DFT results

DFT-r2SCAN predicts that In2Pd4Sr3 (#12) has a reflectance (450 nm) of 45 %, a reflectance (550 nm) of 55 %, a reflectance (633 nm) of 59 % and a reflectance (650 nm) of 60 %. DFT-r2SCAN predicts that La3PdPt2Sn3 (P-62m) has a reflectance (450 nm) of 45 %, a reflectance (550 nm) of 50 %, a reflectance (633 nm) of 56 % and a reflectance (650 nm) of 58 %. DFT-r2SCAN gives Sn4InAg3Sr2 (#115) a reflectance (450 nm) of 52 %, a reflectance (550 nm) of 54 %, a reflectance (633 nm) of 50 % and a reflectance (650 nm) of 50 %. DFT-r2SCAN gives InCu2Si (#11) a reflectance (450 nm) of 68 %, a reflectance (550 nm) of 65 %, a reflectance (633 nm) of 67 % and a reflectance (650 nm) of 68 %. DFT-r2SCAN gives SnIr6La12 (#204) a reflectance (450 nm) of 48 %, a reflectance (550 nm) of 51 %, a reflectance (633 nm) of 55 % and a reflectance (650 nm) of 56 %. DFT-r2SCAN gives Zn16RuLa2 (#160) a reflectance (450 nm) of 59 %, a reflectance (550 nm) of 64 %, a reflectance (633 nm) of 65 % and a reflectance (650 nm) of 65 %. DFT-r2SCAN gives BaSrAg10 (Pmmm) a reflectance (450 nm) of 70 %, a reflectance (550 nm) of 76 %, a reflectance (633 nm) of 78 % and a reflectance (650 nm) of 79 %. DFT-r2SCAN gives BaCaAuSi3 (Fmmm) a reflectance (450 nm) of 43 %, a reflectance (550 nm) of 44 %, a reflectance (633 nm) of 40 % and a reflectance (650 nm) of 40 %. DFT-r2SCAN gives Bi2In8Au (#12) a reflectance (450 nm) of 74 %, a reflectance (550 nm) of 74 %, a reflectance (633 nm) of 76 % and a reflectance (650 nm) of 76 %. DFT-r2SCAN predicts that Al3Fe4 (#139) has a reflectance (450 nm) of 54 %, a reflectance (550 nm) of 50 %, a reflectance (633 nm) of 57 % and a reflectance (650 nm) of 60 %. DFT-r2SCAN gives Cu3SiSeS3 (Cm) a reflectance (450 nm) of 22 %, a reflectance (550 nm) of 16 %, a reflectance (633 nm) of 12 % and a reflectance (650 nm) of 11 %. DFT-r2SCAN gives Ga3Ni4Si (#146) a reflectance (450 nm) of 49 %, a reflectance (550 nm) of 53 %, a reflectance (633 nm) of 56 % and a reflectance (650 nm) of 56 %. DFT-r2SCAN gives Zr5Ti (Amm2) a reflectance (450 nm) of 62 %, a reflectance (550 nm) of 63 %, a reflectance (633 nm) of 64 % and a reflectance (650 nm) of 63 %. DFT-r2SCAN gives Pd6PtCu5 (P2/m) a reflectance (450 nm) of 57 %, a reflectance (550 nm) of 64 %, a reflectance (633 nm) of 68 % and a reflectance (650 nm) of 69 %. DFT-r2SCAN predicts that GaNiBa (#14) has a reflectance (450 nm) of 47 %, a reflectance (550 nm) of 46 %, a reflectance (633 nm) of 48 % and a reflectance (650 nm) of 49 %. DFT-r2SCAN gives WTa6 (#12) a reflectance (450 nm) of 45 %, a reflectance (550 nm) of 44 %, a reflectance (633 nm) of 47 % and a reflectance (650 nm) of 49 %.